Simulation summary

Calculations on AgIn3As2Se2 (P-4m2) with r²SCAN yield a volume of the unit cell of 226.6 Å³ and a number of formula units Z of 1. Calculations on A15 Cr3Si with MACE-MPA-0 (machine-learned potential) yield a volume of the unit cell of 91.13 Å³ and a number of formula units Z of 2. With PET-OMat-S (machine-learned potential), we obtain for CoCu7 (Fm-3m) (remark: not the ground state) a volume of the unit cell of 373.3 Å³, a number of formula units Z of 4 and a volume per atom of 11.66 Å³. With vdW-DF2, we obtain for SrSn2 (P-3m1) a volume of the unit cell (3 atoms) of 111.0 Å³. Calculations on TcGa31Sb8As24 (R3m) with r²SCANh yield a volume of the unit cell (hexagonal axes) of 4614 Å³ and a number of atoms in the cell of 192. With r²SCANh, we obtain for Bi3Ge5BPoO18 (P1) a volume of the unit cell of 393.1 Å³ and a number of atoms in the cell of 28. Calculations on Ge3C (P-4m2) with GFN1-xTB (tight binding) yield a volume of the unit cell of 73.12 Å³, a number of atoms in the cell of 4 and a volume per atom of 18.28 Å³. With PBE, we obtain for monoclinic Ga2S3 a volume of the unit cell of 457.2 Å³, a number of atoms in the cell of 20 and a volume per atom of 22.86 Å³.